Computed values

cubic Rb$_{2}$CdNiF$_{6}$ [Fm$\bar{3}$m], neutral vacancy on the Rb sublattice (V$_{\mathrm{Rb}}$), supercell size: 30 atoms; r²SCAN+rVV10 (remark: not the ground state; doubtful: the run may have ended in a false, metastable or unconverged electronic or spin state); total magnetization of the cell 7 Bohr magnetons; highest spin magnetic moment among all atomic sites 1.983 Bohr magnetons
half-Heusler TiPtGe [F$\bar{4}$3m], Mo incorporated on the Ge sublattice (Mo$_{\mathrm{Ge}}$), doped with 25% molybdenum; r²SCAN+D3(BJ)-ATM (remark: doubtful: the moment doesn't fit the electron count, so bands are partly filled on this k-mesh); total magnetization of the cell 1.75 Bohr magnetons; highest spin magnetic moment among all atomic sites 1.258 Bohr magnetons
wurtz-stannite MgCu$_{2}$SiSe$_{4}$, Cl incorporated on the Se sublattice (Cl$_{\mathrm{Se}}$) (site 1 of 3), 1 in every 16 substituted; vdW-DF-cx; total magnetization of the cell 1 Bohr magnetons; highest spin magnetic moment among all atomic sites 0.398 Bohr magnetons
Mg2CdZn2O5 [C2], neutral Mg vacancy, 30-atom cell; BLYP; total magnetization of the cell 2 Bohr magnetons; highest spin magnetic moment among all atomic sites 0.355 Bohr magnetons
monoclinic Lu$_{2}$Si$_{2}$O$_{7}$ [C2/m], Rh incorporated on the Si sublattice (Rh$_{\mathrm{Si}}$), doped with 25% rhodium; PBEsol+SOC; total magnetization of the cell 0.988 Bohr magnetons; highest spin magnetic moment among all atomic sites 0.538 Bohr magnetons; maximum absolute m$_{orb}$ over all atomic sites 0.061 Bohr magnetons
monoclinic RbKTl$_{2}$Cl$_{4}$ [P2/m], neutral Cl interstitial (Cl$_{\mathrm{i}}$), supercell size: 32 atoms; AM05; total magnetization of the cell 1 Bohr magnetons; highest spin magnetic moment among all atomic sites 0.429 Bohr magnetons
MgZn2Se2Te [P3m1], Bi substituting for Se (site 4 of 4), 1 in 12; r²SCAN (remark: doubtful: the moment doesn't fit the electron count, so bands are partly filled on this k-mesh); total magnetization of the cell 0.750 Bohr magnetons; highest spin magnetic moment among all atomic sites 0.174 Bohr magnetons
monoclinic CaY$_{2}$Se$_{4}$ [P2/m], Bi incorporated on the Se sublattice (Bi$_{\mathrm{Se}}$) (4-fold site), 1 in every 16 substituted; LDA; total magnetization of the cell 0.901 Bohr magnetons; highest spin magnetic moment among all atomic sites 0.257 Bohr magnetons
Ga3AlP3Sb [R3m], neutral Sb vacancy, 32-atom cell; rSCAN (remark: doubtful); total magnetization of the cell 1.065 Bohr magnetons; highest spin magnetic moment among all atomic sites 0.112 Bohr magnetons
orthorhombic Y$_{3}$VO$_{7}$ [C222$_{1}$], neutral vacancy on the O sublattice (v$_{\mathrm{O}}$) (site 1 of 5), supercell size: 44 atoms; r²SCAN+rVV10; total magnetization of the cell 2 Bohr magnetons; highest spin magnetic moment among all atomic sites 0.763 Bohr magnetons
La2NiRuO6 [P21/c], Fe substituting for Ni, 1 in 4; r²SCAN+rVV10; total magnetization of the cell 18 Bohr magnetons; highest spin magnetic moment among all atomic sites 3.862 Bohr magnetons
rhombohedral Na$_{3}$LuCl$_{6}$ [R3], neutral vacancy on the Cl sublattice (V$_{\mathrm{Cl}}$) (site 1 of 2), supercell size: 30 atoms; r²SCAN; total magnetization of the cell 1 Bohr magnetons; highest spin magnetic moment among all atomic sites 0.122 Bohr magnetons
orthorhombic CuGeO$_{3}$ [Pmma], Fe incorporated on the Ge sublattice (Fe$_{\mathrm{Ge}}$), 1 in every 6 substituted; rVV10 (remark: not the ground state); total magnetization of the cell 6 Bohr magnetons; highest spin magnetic moment among all atomic sites 2.986 Bohr magnetons
hexagonal FrNiBr$_{3}$ [P6$_{3}$/mmc], neutral Br on the Ni site (Br$_{\mathrm{Ni}}$), supercell size: 30 atoms; r²SCAN; total magnetization of the cell 13 Bohr magnetons; highest spin magnetic moment among all atomic sites 1.554 Bohr magnetons
Ba2LaRuO6 [P-1], Lu substituting for Ba, 1 in 6; GAM (remark: not the ground state); total magnetization of the cell 7.999 Bohr magnetons
monoclinic Y$_{2}$ScIn$_{3}$Se$_{6}$ [C2/m], Gd incorporated on the Y sublattice (Gd$_{\mathrm{Y}}$), 1 in every 6 substituted; PBEsol; total magnetization of the cell 7 Bohr magnetons; highest spin magnetic moment among all atomic sites 6.863 Bohr magnetons
monoclinic MnPdO$_{4}$ [C2/m], neutral Pd on the Mn site (Pd$_{\mathrm{Mn}}$), supercell size: 36 atoms; AK13 (remark: not the ground state); total magnetization of the cell 15 Bohr magnetons; highest spin magnetic moment among all atomic sites 3.048 Bohr magnetons
orthorhombic Ba$_{3}$Sr$_{4}$O$_{7}$ [Immm], P incorporated on the O sublattice (P$_{\mathrm{O}}$) (site 4 of 4), 1 in every 14 substituted; r²SCAN; total magnetization of the cell 1 Bohr magnetons; highest spin magnetic moment among all atomic sites 0.623 Bohr magnetons
tetragonal AgAlSiTe$_{4}$ [I$\bar{4}$], neutral Te on the Ag site (Te$_{\mathrm{Ag}}$), supercell size: 35 atoms; PBEsol; total magnetization of the cell 0.999 Bohr magnetons; highest spin magnetic moment among all atomic sites 0.284 Bohr magnetons
orthorhombic Ga$_{2}$Al$_{2}$BN$_{5}$ [Imm2], Si incorporated on the N sublattice (Si$_{\mathrm{N}}$) (site 1 of 5), doped with 10% silicon; rev-vdW-DF2 (remark: doubtful); total magnetization of the cell 0.218 Bohr magnetons; highest spin magnetic moment among all atomic sites 0.061 Bohr magnetons
trigonal Mg$_{3}$Cd$_{2}$Zn$_{3}$O$_{8}$ [P3m1], neutral vacancy on the Zn sublattice (V$_{\mathrm{Zn}}$) (site 2 of 3), supercell size: 48 atoms; vdW-DF2 (remark: doubtful: the moment doesn't fit the electron count, so bands are partly filled on this k-mesh); total magnetization of the cell 1.585 Bohr magnetons; highest spin magnetic moment among all atomic sites 0.294 Bohr magnetons
ilmenite-type LiNbO$_{3}$, Ge incorporated on the Li sublattice (Ge$_{\mathrm{Li}}$), 1 in every 8 substituted; AM05 (remark: doubtful: the moment doesn't fit the electron count, so bands are partly filled on this k-mesh); total magnetization of the cell 0.846 Bohr magnetons; highest spin magnetic moment among all atomic sites 0.106 Bohr magnetons
wurtzite ZnS [P63mc], Cr substituting for Zn, 1 in 18; PBEsol; total magnetization of the cell 4 Bohr magnetons; highest spin magnetic moment among all atomic sites 3.264 Bohr magnetons
monoclinic Ba$_{2}$YB$_{2}$O$_{6}$Cl [P2$_{1}$/m], neutral vacancy on the Ba sublattice (V$_{\mathrm{Ba}}$) (15-fold site), supercell size: 48 atoms; r²SCAN+D3(BJ)-ATM; total magnetization of the cell 0.000 Bohr magnetons; highest spin magnetic moment among all atomic sites 0.299 Bohr magnetons